Compound	Space group	Theory	G0W0 band narrowing at the Fermi level (r2SCAN starting point) [%]	r2SCAN+G0W0 occupied QP bandwidth [eV]	Quasiparticle renormalization factor Z at E_F from G₀W₀ on top of r²SCAN
barium nitride (Ba2N)	R-3m	G0W0@r2SCAN	-1	3.11	0.616